DFT results

* F1 K1 O2 Zn2 [Cmc21, no. 36]: r²SCAN unit-cell volume (Z = 4) 359.5 Å³
* Ba1 Br2 Cl4 Cs2 Sn1 [I4/mmm, no. 139]: PET-MAD-S 1.6 (machine-learned potential) unit cell volume (Z = 2) 810.8 Å³
* Hf4 Ni1 Sb1 [P4/mcc, no. 124]: r²SCAN volume of the conventional unit cell 241.0 Å³, number of atoms in the cell 12
* CaF2-type UN2: r²SCAN cell volume V (12 atoms) 145.8 Å³
* Er1 Rh2 Si2 [I4/mmm, no. 139]: r²SCAN unit cell volume (Z = 2) 160.0 Å³
* MgCd4S2Te3 [R3m]: PET-OMAD-S+D3(BJ) (machine-learned potential) unit cell volume (hexagonal axes) 865.3 Å³, number of formula units Z 3
* scheelite-type CaMoO4: PET-OMAD-S (machine-learned potential) volume of the conventional unit cell 306.2 Å³, number of atoms in the cell 24
* Ir1 Ni3 Si5 Zr3 [R3m, no. 160]: GGA-PBEsol volume of the conventional unit cell (hexagonal axes, 36 atoms) 577.5 Å³, volume per atom 16.04 Å³
* Hg1 Mg3 Se3 Te1 [R3m, no. 160]: GGA-PBEsol cell volume V (hexagonal axes) 681.7 Å³, number of formula units Z 3
* MgZr3 [Cmcm]: r²SCAN conventional cell volume 367.2 Å³, number of formula units Z 4, volume per atom 22.95 Å³
* Bi2 I2 O1 S1 [P-4m2, no. 115]: MACE-MPA-0+D3(BJ) (machine-learned potential) unit cell volume (Z = 1) 162.8 Å³
* Be2 Ho2 O7 Si1 [P-421m, no. 113]: r²SCAN volume of the unit cell 248.6 Å³, number of atoms in the cell 24
* Ag1 O3 Ra2 [C2/m, no. 12]: r²SCAN unit cell volume (24 atoms) 473.5 Å³, volume per atom 19.73 Å³
* HgFeF6 [P-1]: r2SCAN+U+rVV10 cell volume 106.6 Å³, number of atoms in the cell 8
* Hg1 Y1 [Pm-3m, no. 221]: WC cell volume (2 atoms) 49.36 Å³
* Ag3 Hg2 Sc1 [C2/m, no. 12]: r²SCAN volume of the conventional unit cell (12 atoms) 232.2 Å³, volume per atom 19.35 Å³
* NiCuAl2 [P3m1]: SCAN cell volume 52.24 Å³, number of formula units Z 1
* C3 Ge2 Si1 [P3m1, no. 156]: GFN1-xTB (tight binding) unit-cell volume 71.90 Å³, number of atoms in the cell 6, volume per atom 11.98 Å³
* Ga5 In1 Sb6 [R3, no. 146]: PBEsol+D3 cell volume (hexagonal axes) 1043 Å³, number of formula units Z 3, volume per atom 28.96 Å³
* C1 N2 Nb2 Ru2 [Imm2, no. 44]: HSE03 unit cell volume (Z = 2) 155.4 Å³, volume per atom 11.10 Å³
* BaAgAl [P4/nmm]: r²SCAN volume of the unit cell 178.7 Å³, number of formula units Z 2, volume per atom 29.78 Å³
* TaAuZn2 [P4/mmm]: r²SCAN unit cell volume (Z = 1) 62.76 Å³
* Hg6 Pb1 Se7 [R3m, no. 160]: MACE-MPA-0 (machine-learned potential) unit-cell volume (hexagonal axes) 1361 Å³, number of atoms in the cell 42
* Mg1 Pb1 S2 [P3m1, no. 156]: GGA-PBEsol unit-cell volume 257.8 Å³, number of atoms in the cell 12, volume per atom 21.48 Å³